Computed values

r2SCAN+rVV10 predicts that TiSn3O5 (R3, #146) has a shear modulus of 19 GPa and a Young's modulus of 49 GPa.

r2SCAN with HSE06 band edges predicts that an interstitial H atom in trirutile MgTa2O6 has a unpaired electrons (charge +1) of 0.00, a unpaired electrons (charge 0) of 1 and a unpaired electrons (charge -1) of 0.00.

r2SCAN with HSE06 band edges predicts that Zr on Y's site in Y2Mo3O12 (Pba2) (site 4c at 0.19 0.5 0.47) (remark: further charges may be stable) has a zero phonon line (hole capture at charge 0) of 3.72 eV, a relaxation energy (hole capture at charge 0) of 1.09 eV, a mean phonon energy (hole capture at charge 0) of 84 meV, a lower bound on the Huang Rhys factor (hole capture at charge 0) of 12.9, a classical barrier to nonradiative capture (hole capture at charge 0) of 1.58 eV and an emission peak if radiative (hole capture at charge 0) of 2.63 eV.

rev-vdW-DF2 predicts that Ca2PtIn (P4/mmm, #123) has a lowest optical phonon at the zone centre (negative if imaginary) of 73.00 cm⁻¹.

r²SCAN gives CaGeAs (P4/nmm, #129) a quadrupole coupling size (Ge) of 68.8 MHz, a highest NQR line (Ge) of 11.5 MHz, a field gradient Vzz (As) of 15.8 ×10²¹ V/m², a field gradient's asymmetry (As) of 0.00, a quadrupole coupling size (As) of 119 MHz and a highest NQR line (As) of 59.3 MHz.

r²SCAN predicts that YSc2Ge4 (Immm, #71) has a lowest optical phonon at the zone centre (negative if imaginary) of 47.74 cm⁻¹.

MACE-MPA-0 (machine-learned potential) predicts that Ti4Ir (I4/m, #87) has a formation energy of -0.46 eV per atom.

PBE0 predicts that N on O's site next to Y on Hf's site in HfSiO4 (I41/amd) (remark: the host may rearrange around N_O–Y_Hf(+1)) has a transition level above valence band (+1/0) of 1.90 eV.

r²SCAN gives TaNb2Au (P4mm) a colour CIELAB (L*) of 80, a colour CIELAB (a*) of 1, a colour CIELAB (b*) of 1 and a colour CIELAB (C*) of 1.

r²SCAN gives La6Ag2O (P21/c, #14) a field gradient Vzz (Ag) of 10.3 ×10²¹ V/m², a field gradient's asymmetry (Ag) of 0.26, a field gradient Vzz (O) of 1.10 ×10²¹ V/m², a field gradient's asymmetry (O) of 0.88, a quadrupole coupling size (O) of 0.683 MHz and a highest NQR line (O) of 0.184 MHz.

r²SCAN gives Sr5V6O18 (C2/m) a volume of 11.4 Å³ per atom.

r²SCAN gives the (214) surface of Ba3LaAu4 (P4/mmm) a surface energy of 0.58 J/m².

r²SCAN predicts that rock-salt TiC (Fm-3m) has a highest phonon frequency of 743 cm-1, a mean phonon frequency of 450 cm-1, a Debye temperature of the mean phonon frequency of 863 K, a widest phonon gap of 46 cm-1, a zero point energy of 83.7 meV/atom and an isochoric specific heat at 298 K of 0.566 J/(g K). In experiments on TiC (Fm-3m), the Debye temperature is 845 K (calorimetric, per gram-atom basis, average or preferred value, low-temperature heat capacity).

r2SCAN+U and HSE06 predicts that TaVO4 (P21/c) has a highest polar longitudinal frequency of 817 cm-1.

r²SCAN gives YAg6Ga2 (P4/mmm, #123) a colour CIELAB (L*) of 87, a colour CIELAB (a*) of -1, a colour CIELAB (b*) of 14 and a colour CIELAB (C*) of 14.

HSE06 predicts that CoNi2PtN (P4/mmm, #123) has a computed band gap of 0.00 eV.

r²SCAN gives Fr4Ag3F10 (I4/mmm, #139) a states at the Fermi level of 0.22 per eV per atom.

HSE06 predicts that Pb4Zr3TiO12 (Pm, #6) has a formation energy of -2.49 eV per atom.

r2SCAN+U gives SrCrAsO6 (P312) a field gradient Vzz (Sr) of -3.87 ×10²¹ V/m², a field gradient's asymmetry (Sr) of 0.00, a quadrupole coupling size (Sr) of 28.5 MHz, a highest NQR line (Sr) of 4.75 MHz, a field gradient Vzz (Cr) of -10.3 ×10²¹ V/m² and a field gradient's asymmetry (Cr) of 0.00.

PET-OMat-S (machine-learned potential) gives a (100)-oriented surface of ScHfSn (P4/nmm, #129) (12.5 Å thin film) a surface energy of 1.46 J/m².

r²SCAN predicts that Fe2TiGa (P4/mmm, #123) has an electrons per atom (filled shells, Ga 4p) of 2.8 and a band centre from the Fermi level (filled shells, Ga 4p) of -3.36 eV.

r2SCAN+U predicts that FeV2O6 (C2/m, #12) (at T = 600 K) has a median free path (heat carriers) of 2.1 nm, a median speed (heat carriers) of 3.3 km/s and a median lifetime (heat carriers) of 0.73 ps.

r2SCAN + SOC predicts that CuIn2PSe2 (I-4m2, #119) (remark: The undoped crystal's own electrons and holes change the coefficient by 10 μV/K or more up to 10¹⁸ per cm³ at 300 K, up to 10¹⁹ at 600 K and up to 10²⁰ at 900 K, and the second set's often at heavier doping and lower temperature too. Those values, of which some even have their sign reversed, hang on the gap, and on giving electrons and holes the same relaxation time. r2SCAN usually makes a gap too narrow) has a undoped Seebeck coefficient (600 K) of -101 μV/K and a undoped Seebeck coefficient (900 K) of -84 μV/K.

r²SCAN gives a (010)-oriented surface of Ru2AgCu3 (Amm2, #38) (5.0 Å thin film) a computed band gap of 0.00 eV.